First-principles data

According to r²SCAN, KEuSiS₄ (P2₁/m) has an energy above hull of 11 meV/atom, a cohesive energy of 4.26 eV/atom, a states at Fermi level of 0.63 per eV per atom, an unenhanced Sommerfeld coefficient of 10.43 mJ/(mol K²) and a density of 3.26 g/cm³. In experiments on KEuSiS4 (monoclinic), the density is 3.345 g/cm³ (170 K, calculated from X-ray cell, X-ray diffraction).

At the r2SCAN+rVV10 level, Ca₃PtBi₂ (Pnma) shows an energy above hull of 25 meV/atom, a cohesive energy of 3.97 eV/atom, a states at Fermi level of 0.03 per eV per atom, an unenhanced Sommerfeld coefficient of 0.48 mJ/(mol K²), a density of 7.09 g/cm³ and a formation energy with spin-orbit coupling of -0.953 eV/atom.

According to PBEsol+DMFT, a (10-10) slab of Pd₅Ni (R32) (4.0 Å thick layer) has an electronic heat capacity coefficient γ of 36.504 mJ/(mol K²).

At the r²SCAN level, Ca₆Au₅Zn (Immm) shows an energy above hull of 50 meV/atom, a cohesive energy of 3.30 eV/atom, a states at Fermi level of 0.69 per eV per atom, an unenhanced Sommerfeld coefficient of 19.4 mJ/(mol K²), a density of 7.59 g/cm³ and a formation energy with spin-orbit coupling of -0.723 eV/atom.

At the r²SCAN level, MgZrIn₂ (Cmmm) shows an energy above hull of 71 meV/atom, a cohesive energy of 3.35 eV/atom, a states at Fermi level of 0.37 per eV per atom, an unenhanced Sommerfeld coefficient of 3.52 mJ/(mol K²) and a density of 6.52 g/cm³.

According to r²SCAN, Ta10Ga6N (P-31m) has an isochoric heat capacity (50 K) of 116 J/(mol K), an isochoric heat capacity (100 K) of 258 J/(mol K), an isochoric heat capacity (200 K) of 362 J/(mol K), an isochoric heat capacity (298 K) of 393 J/(mol K), an isochoric heat capacity (600 K) of 415 J/(mol K) and an isochoric heat capacity (1000 K) of 422 J/(mol K).

According to PBEsol+DMFT, Nb₂H (C2/m) has an electronic heat capacity coefficient γ of 4.398 mJ/(mol K²).

According to r²SCAN, La₂Ni₄InSb₃ (P-4m2) has an energy above hull of 8 meV/atom, a cohesive energy of 4.37 eV/atom, a states at Fermi level of 0.48 per eV per atom, an unenhanced Sommerfeld coefficient of 11.4 mJ/(mol K²), a density of 8.21 g/cm³ and a formation energy with spin-orbit coupling of -0.714 eV/atom.

At the r²SCAN level, AlSbO4 (I41md) shows a vibrational entropy (50 K) of 1.8 J/(mol K), a vibrational entropy (100 K) of 12.6 J/(mol K), a vibrational entropy (200 K) of 45.6 J/(mol K), a vibrational entropy (298 K) of 80.4 J/(mol K), a vibrational entropy (600 K) of 164.4 J/(mol K) and a vibrational entropy (1000 K) of 235.2 J/(mol K).

At the r2SCAN+rVV10 level, Ni₂VS₃ (P2₁/m) shows an energy above hull of 113 meV/atom, a cohesive energy of 4.69 eV/atom, a states at Fermi level of 0.46 per eV per atom, an unenhanced Sommerfeld coefficient of 6.54 mJ/(mol K²) and a density of 4.55 g/cm³.

At the r2SCAN, harmonic level, RbK₆Li₅Ba₅Zn₆GeF₃₆ (Cm) shows a ratio of the lowest phonon gap's upper edge to its lower (1 if there is no gap) by r2SCAN of 1.03, a zero-point energy by r2SCAN of 40.1 meV per atom and a vibrational entropy at 298 K by r2SCAN of 1758 J/(mol K).

According to r²SCAN, Ni₁₃Ga₉ has a volume change on forming from the elements of -15.03 %, a heat of formation of -797.9 kJ/mol, an energy above competing phases of -13.9 kJ/mol, a Young's modulus of 194.000 GPa, a bulk modulus of 174.8 GPa and a shear modulus of 73.8 GPa.

At the r2SCAN+rVV10 level, SrCaCuSe₃ (Cmcm) shows an energy above hull of 94 meV/atom, a cohesive energy of 4.28 eV/atom, a states at Fermi level of 0.66 per eV per atom, an unenhanced Sommerfeld coefficient of 9.36 mJ/(mol K²) and a density of 4.84 g/cm³.

At the r²SCAN level, Zr₅Ga₆ (Cmmm) shows an energy above hull of 22 meV/atom, a cohesive energy of 4.82 eV/atom, a states at Fermi level of 0.51 per eV per atom, an unenhanced Sommerfeld coefficient of 13.2 mJ/(mol K²) and a density of 6.99 g/cm³.

According to PBEsol+DMFT, the (11-20) surface of CoAg3Al3 (R3m) (4.3 Å film) has an electronic heat capacity coefficient γ of 45.906 mJ/(mol K²).

According to r²SCAN, BaSrMgNbO6 (F-43m) has an energy above hull of 94 meV/atom, a cohesive energy of 5.83 eV/atom, a states at Fermi level of 0.38 per eV per atom, an unenhanced Sommerfeld coefficient of 9.1 mJ/(mol K²) and a density of 5.46 g/cm³.

According to PBEsol+DMFT, NbAgAu₃ (Cm) has an electronic heat capacity coefficient γ of 15.045 mJ/(mol K²).

According to r2SCAN, quasi-harmonic to first order, at constant pressure, with the electrons' part, if any, BaSr₂Y₆O₁₂ (P-6) has a heat capacity at constant pressure at 300 K by r2SCAN of 447 J/(mol K).

According to r²SCAN, Hf₂RhGe (P2₁/m) has an energy above hull of 73 meV/atom, a cohesive energy of 6.30 eV/atom, a states at Fermi level of 0.74 per eV per atom, an unenhanced Sommerfeld coefficient of 6.96 mJ/(mol K²), a density of 12.04 g/cm³ and a formation energy with spin-orbit coupling of -0.794 eV/atom.

At the r²SCAN level, Ba₆RhPdAu (P-31c) shows an energy above hull of 10 meV/atom, a cohesive energy of 3.22 eV/atom, a states at Fermi level of 0.60 per eV per atom, an unenhanced Sommerfeld coefficient of 12.69 mJ/(mol K²), a density of 5.07 g/cm³ and a formation energy with spin-orbit coupling of -0.411 eV/atom.

At the r²SCAN level, LaRuPd₂Al₄ (R-3m) shows an energy above hull of 69 meV/atom, a cohesive energy of 4.89 eV/atom, a states at Fermi level of 0.45 per eV per atom, an unenhanced Sommerfeld coefficient of 8.48 mJ/(mol K²) and a density of 6.51 g/cm³.

According to PBEsol+DMFT, a (1 0 0) slab of SrNbIr (P4/nmm) (6.8 Å thick layer) has an electronic heat capacity coefficient γ of 16.065 mJ/(mol K²).

At the r²SCAN level, NbV₂ (P6₃/mmc) shows an energy above hull of 0.0 meV/atom, a cohesive energy of 5.32 eV/atom, a states at Fermi level of 0.84 per eV per atom, an unenhanced Sommerfeld coefficient of 5.94 mJ/(mol K²) and a density of 7.15 g/cm³.

According to r²SCAN, Ba₂Pd₄ZnSn₃ (P-4m2) has an energy above hull of 46 meV/atom, a cohesive energy of 3.87 eV/atom, a states at Fermi level of 0.53 per eV per atom, an unenhanced Sommerfeld coefficient of 12.6 mJ/(mol K²), a density of 7.83 g/cm³ and a formation energy with spin-orbit coupling of -0.695 eV/atom.

According to r2SCAN+U, Sr₂NiRuO₆ (P4/mnc) has an energy above hull of 10 meV/atom, a states at Fermi level of 0.46 per eV per atom, an unenhanced Sommerfeld coefficient of 10.9 mJ/(mol K²) and a density of 5.95 g/cm³.

According to a learned potential, quasi-harmonic to first order, at constant pressure, without any electrons' part, on a structure that the potential relaxed and DFT didn't, YGeSbO₆ (P312) has a heat capacity at constant pressure at 300 K by a learned potential of 161.1 J/(mol K).

According to r²SCAN, Ti₆Mo₅Ni (Cmmm) has an energy above hull of 70 meV/atom, a cohesive energy of 5.18 eV/atom, a states at Fermi level of 1.05 per eV per atom, an unenhanced Sommerfeld coefficient of 29.8 mJ/(mol K²) and a density of 7.49 g/cm³.

According to r²SCAN, Ti₃Co₂Al₃ (P-62m) has an energy above hull of 77 meV/atom, a cohesive energy of 4.73 eV/atom, a states at Fermi level of 0.41 per eV per atom, an unenhanced Sommerfeld coefficient of 7.68 mJ/(mol K²) and a density of 4.86 g/cm³.

According to r²SCAN, Hf₅Fe₄Zn (P4/mmm) has an energy above hull of 59 meV/atom, a cohesive energy of 5.35 eV/atom, a states at Fermi level of 0.44 per eV per atom, an unenhanced Sommerfeld coefficient of 10.4 mJ/(mol K²), a density of 12.26 g/cm³ and a formation energy with spin-orbit coupling of -0.166 eV/atom.

At the r²SCAN level, Ti₂NbC₂ (C2/c) shows an energy above hull of 62 meV/atom, a cohesive energy of 6.98 eV/atom, a states at Fermi level of 0.45 per eV per atom, an unenhanced Sommerfeld coefficient of 5.25 mJ/(mol K²) and a density of 5.63 g/cm³.

According to PBEsol+DMFT, a (1 0 0) slab of NiZrGeAs (P4/nmm) (3.7 Å thick layer) has an electronic heat capacity coefficient γ of 6.532 mJ/(mol K²).

At the r2SCAN+rVV10 level, HgGeS (P3m1) shows a vibrational entropy (50 K) of 45.3 J/(mol K), a vibrational entropy (100 K) of 77.1 J/(mol K), a vibrational entropy (200 K) of 118.8 J/(mol K), a vibrational entropy (298 K) of 146.1 J/(mol K), a vibrational entropy (600 K) of 196.8 J/(mol K) and a vibrational entropy (1000 K) of 234.9 J/(mol K).